K2S2O5 (P21/m) was studied in DFT (r2SCAN), where its S<sub>vib</sub>(50 K) equals 33.3 J/(mol K), its S<sub>vib</sub>(100 K) equals 90.9 J/(mol K), its S<sub>vib</sub>(200 K) equals 177.3 J/(mol K), its S<sub>vib</sub>(298 K) equals 239.4 J/(mol K), its S<sub>vib</sub>(600 K) equals 369.0 J/(mol K) and its S<sub>vib</sub>(1000 K) equals 475.2 J/(mol K).
Within DFT (r2SCAN), Sr<sub>3</sub>P<sub>14</sub> (P2<sub>1</sub>/c, No. 14) is found to have a S<sub>vib</sub>(50 K) of 68 J/(mol K), a S<sub>vib</sub>(100 K) of 175 J/(mol K), a S<sub>vib</sub>(200 K) of 355 J/(mol K), a S<sub>vib</sub>(298 K) of 493 J/(mol K), a S<sub>vib</sub>(600 K) of 767 J/(mol K) and a S<sub>vib</sub>(1000 K) of 978 J/(mol K).
Within DFT (r2SCAN), La<sub>5</sub>Sn<sub>2</sub>O<sub>12</sub> (C2/m, No. 12) is found to have a S<sub>vib</sub>(50 K) of 34 J/(mol K), a S<sub>vib</sub>(100 K) of 124 J/(mol K), a S<sub>vib</sub>(200 K) of 306 J/(mol K), a S<sub>vib</sub>(298 K) of 452 J/(mol K), a S<sub>vib</sub>(600 K) of 752 J/(mol K) and a S<sub>vib</sub>(1000 K) of 988 J/(mol K).
SrIr<sub>2</sub>Ge<sub>2</sub> (I4/mmm, No. 139) was studied in DFT (r2SCAN), where its S<sub>vib</sub>(50 K) equals 19.0 J/(mol K), its S<sub>vib</sub>(100 K) equals 61.5 J/(mol K), its S<sub>vib</sub>(200 K) equals 129.5 J/(mol K), its S<sub>vib</sub>(298 K) equals 175.5 J/(mol K), its S<sub>vib</sub>(600 K) equals 260.0 J/(mol K) and its S<sub>vib</sub>(1000 K) equals 323.5 J/(mol K).
MnAu<sub>4</sub> (I4/m, No. 87) was studied in DFT (r2SCAN), where its S<sub>vib</sub>(50 K) equals 43.0 J/(mol K), its S<sub>vib</sub>(100 K) equals 104.0 J/(mol K), its S<sub>vib</sub>(200 K) equals 182.0 J/(mol K), its S<sub>vib</sub>(298 K) equals 230.0 J/(mol K), its S<sub>vib</sub>(600 K) equals 316.5 J/(mol K) and its S<sub>vib</sub>(1000 K) equals 380.0 J/(mol K).
MnSn2 (I4/mcm) was studied in DFT (r2SCAN), where its S<sub>vib</sub>(50 K) equals 19.5 J/(mol K), its S<sub>vib</sub>(100 K) equals 52.5 J/(mol K), its S<sub>vib</sub>(200 K) equals 97.8 J/(mol K), its S<sub>vib</sub>(298 K) equals 126.3 J/(mol K), its S<sub>vib</sub>(600 K) equals 177.6 J/(mol K) and its S<sub>vib</sub>(1000 K) equals 215.7 J/(mol K). Measurements on it find a standard entropy of 130.9 J/(mol K) (tetragonal, 298 K).
Within r2SCAN+rVV10, Cs<sub>2</sub>RbIrCl<sub>6</sub> (Fm-3m, No. 225) is found to have a S<sub>vib</sub>(50 K) of 109 J/(mol K), a S<sub>vib</sub>(100 K) of 213 J/(mol K), a S<sub>vib</sub>(200 K) of 353 J/(mol K), a S<sub>vib</sub>(298 K) of 445 J/(mol K), a S<sub>vib</sub>(600 K) of 614 J/(mol K) and a S<sub>vib</sub>(1000 K) of 741 J/(mol K).
Within DFT (r2SCAN), Mg<sub>2</sub>Pt (I4/mcm, No. 140) is found to have a S<sub>vib</sub>(50 K) of 9.9 J/(mol K), a S<sub>vib</sub>(100 K) of 31.8 J/(mol K), a S<sub>vib</sub>(200 K) of 69.9 J/(mol K), a S<sub>vib</sub>(298 K) of 96.6 J/(mol K), a S<sub>vib</sub>(600 K) of 146.7 J/(mol K) and a S<sub>vib</sub>(1000 K) of 184.5 J/(mol K).
Within r2SCAN+rVV10, Ba(NH<sub>3</sub>)<sub>2</sub>Br<sub>2</sub> (R-3m, No. 166) is found to have a S<sub>vib</sub>(50 K) of 35 J/(mol K), a S<sub>vib</sub>(100 K) of 91 J/(mol K), a S<sub>vib</sub>(200 K) of 177 J/(mol K), a S<sub>vib</sub>(298 K) of 239 J/(mol K), a S<sub>vib</sub>(600 K) of 361 J/(mol K) and a S<sub>vib</sub>(1000 K) of 463 J/(mol K).
Within DFT (r2SCAN), CuSO<sub>4</sub> (C2/c, No. 15) is found to have a S<sub>vib</sub>(50 K) of 10.2 J/(mol K), a S<sub>vib</sub>(100 K) of 30.6 J/(mol K), a S<sub>vib</sub>(200 K) of 70.8 J/(mol K), a S<sub>vib</sub>(298 K) of 105.0 J/(mol K), a S<sub>vib</sub>(600 K) of 184.8 J/(mol K) and a S<sub>vib</sub>(1000 K) of 253.8 J/(mol K). In experiments on CuSO4 (orthorhombic, Pnma), the standard entropy is 113.4 J/(mol K) (298 K).
Within r2SCAN+U, FeInF6 (P-31c) is found to have a S<sub>vib</sub>(50 K) of 15.2 J/(mol K), a S<sub>vib</sub>(100 K) of 53.6 J/(mol K), a S<sub>vib</sub>(200 K) of 131.2 J/(mol K), a S<sub>vib</sub>(298 K) of 192.8 J/(mol K), a S<sub>vib</sub>(600 K) of 319.2 J/(mol K) and a S<sub>vib</sub>(1000 K) of 418.4 J/(mol K).
NaGdO<sub>2</sub> (I4<sub>1</sub>/amd, No. 141) was studied in DFT (r2SCAN), where its S<sub>vib</sub>(50 K) equals 8.0 J/(mol K), its S<sub>vib</sub>(100 K) equals 26.8 J/(mol K), its S<sub>vib</sub>(200 K) equals 66.4 J/(mol K), its S<sub>vib</sub>(298 K) equals 98.0 J/(mol K), its S<sub>vib</sub>(600 K) equals 162.0 J/(mol K) and its S<sub>vib</sub>(1000 K) equals 211.6 J/(mol K).
Within r2SCAN+U, ordered Hf<sub>0.5</sub>Ti<sub>0.5</sub>F<sub>3</sub> (R-3m, No. 166) is found to have a S<sub>vib</sub>(50 K) of 13.6 J/(mol K), a S<sub>vib</sub>(100 K) of 38.4 J/(mol K), a S<sub>vib</sub>(200 K) of 80.8 J/(mol K), a S<sub>vib</sub>(298 K) of 112.8 J/(mol K), a S<sub>vib</sub>(600 K) of 176.4 J/(mol K) and a S<sub>vib</sub>(1000 K) of 226.0 J/(mol K).
Within r2SCAN+U, AgMnV<sub>2</sub>O<sub>7</sub> (C2, No. 5) is found to have a S<sub>vib</sub>(50 K) of 32 J/(mol K), a S<sub>vib</sub>(100 K) of 80 J/(mol K), a S<sub>vib</sub>(200 K) of 173 J/(mol K), a S<sub>vib</sub>(298 K) of 248 J/(mol K), a S<sub>vib</sub>(600 K) of 410 J/(mol K) and a S<sub>vib</sub>(1000 K) of 542 J/(mol K).
Within DFT (r2SCAN), CaMg<sub>2</sub>Al<sub>2</sub>N<sub>4</sub> (Cm, No. 8) is found to have a S<sub>vib</sub>(50 K) of 3.6 J/(mol K), a S<sub>vib</sub>(100 K) of 20.7 J/(mol K), a S<sub>vib</sub>(200 K) of 74.7 J/(mol K), a S<sub>vib</sub>(298 K) of 129.6 J/(mol K), a S<sub>vib</sub>(600 K) of 257.4 J/(mol K) and a S<sub>vib</sub>(1000 K) of 365.4 J/(mol K).
Within r2SCAN+rVV10, ThTe<sub>2</sub>I<sub>2</sub> (C2/m, No. 12) is found to have a S<sub>vib</sub>(50 K) of 58.0 J/(mol K), a S<sub>vib</sub>(100 K) of 122.0 J/(mol K), a S<sub>vib</sub>(200 K) of 201.0 J/(mol K), a S<sub>vib</sub>(298 K) of 249.5 J/(mol K), a S<sub>vib</sub>(600 K) of 335.5 J/(mol K) and a S<sub>vib</sub>(1000 K) of 399.0 J/(mol K).
BaCu<sub>2</sub>CoSe<sub>4</sub> (Ama2, No. 40) was studied in DFT (r2SCAN), where its S<sub>vib</sub>(50 K) equals 49.6 J/(mol K), its S<sub>vib</sub>(100 K) equals 128.8 J/(mol K), its S<sub>vib</sub>(200 K) equals 243.2 J/(mol K), its S<sub>vib</sub>(298 K) equals 317.6 J/(mol K), its S<sub>vib</sub>(600 K) equals 454.4 J/(mol K) and its S<sub>vib</sub>(1000 K) equals 555.2 J/(mol K).
Zr<sub>3</sub>Fe<sub>2</sub>Si<sub>3</sub> (Cmcm, No. 63) was studied in DFT (r2SCAN), where its S<sub>vib</sub>(50 K) equals 9.6 J/(mol K), its S<sub>vib</sub>(100 K) equals 50.4 J/(mol K), its S<sub>vib</sub>(200 K) equals 136.8 J/(mol K), its S<sub>vib</sub>(298 K) equals 204.0 J/(mol K), its S<sub>vib</sub>(600 K) equals 334.4 J/(mol K) and its S<sub>vib</sub>(1000 K) equals 434.4 J/(mol K).
PbTi<sub>3</sub>O<sub>7</sub> (P2<sub>1</sub>/m, No. 11) was studied in DFT (r2SCAN), where its S<sub>vib</sub>(50 K) equals 18 J/(mol K), its S<sub>vib</sub>(100 K) equals 56 J/(mol K), its S<sub>vib</sub>(200 K) equals 143 J/(mol K), its S<sub>vib</sub>(298 K) equals 219 J/(mol K), its S<sub>vib</sub>(600 K) equals 384 J/(mol K) and its S<sub>vib</sub>(1000 K) equals 517 J/(mol K).
Sr4BiAsO (I4mm) was studied in r2SCAN+rVV10, where its S<sub>vib</sub>(50 K) equals 46.2 J/(mol K), its S<sub>vib</sub>(100 K) equals 119.0 J/(mol K), its S<sub>vib</sub>(200 K) equals 219.1 J/(mol K), its S<sub>vib</sub>(298 K) equals 284.2 J/(mol K), its S<sub>vib</sub>(600 K) equals 402.5 J/(mol K) and its S<sub>vib</sub>(1000 K) equals 491.4 J/(mol K).
UOBr<sub>3</sub> (P4<sub>2</sub>/mnm, No. 136) was studied in r2SCAN+rVV10, where its S<sub>vib</sub>(50 K) equals 45.5 J/(mol K), its S<sub>vib</sub>(100 K) equals 96.5 J/(mol K), its S<sub>vib</sub>(200 K) equals 166.0 J/(mol K), its S<sub>vib</sub>(298 K) equals 211.5 J/(mol K), its S<sub>vib</sub>(600 K) equals 295.5 J/(mol K) and its S<sub>vib</sub>(1000 K) equals 358.5 J/(mol K).
YCuS<sub>2</sub> (P2/m, No. 10) was studied in DFT (r2SCAN), where its S<sub>vib</sub>(50 K) equals 12.4 J/(mol K), its S<sub>vib</sub>(100 K) equals 40.4 J/(mol K), its S<sub>vib</sub>(200 K) equals 90.4 J/(mol K), its S<sub>vib</sub>(298 K) equals 125.6 J/(mol K), its S<sub>vib</sub>(600 K) equals 192.4 J/(mol K) and its S<sub>vib</sub>(1000 K) equals 242.8 J/(mol K).
Within DFT (r2SCAN), Mg<sub>3</sub>Ni<sub>2</sub>Ga (Fd-3m, No. 227) is found to have a S<sub>vib</sub>(50 K) of 9.0 J/(mol K), a S<sub>vib</sub>(100 K) of 45.0 J/(mol K), a S<sub>vib</sub>(200 K) of 118.2 J/(mol K), a S<sub>vib</sub>(298 K) of 171.0 J/(mol K), a S<sub>vib</sub>(600 K) of 271.2 J/(mol K) and a S<sub>vib</sub>(1000 K) of 346.8 J/(mol K).
Mg<sub>2</sub>ZnF<sub>6</sub> (Pnnm, No. 58) was studied in DFT (r2SCAN), where its S<sub>vib</sub>(50 K) equals 9.0 J/(mol K), its S<sub>vib</sub>(100 K) equals 39.6 J/(mol K), its S<sub>vib</sub>(200 K) equals 118.8 J/(mol K), its S<sub>vib</sub>(298 K) equals 186.3 J/(mol K), its S<sub>vib</sub>(600 K) equals 327.6 J/(mol K) and its S<sub>vib</sub>(1000 K) equals 438.3 J/(mol K).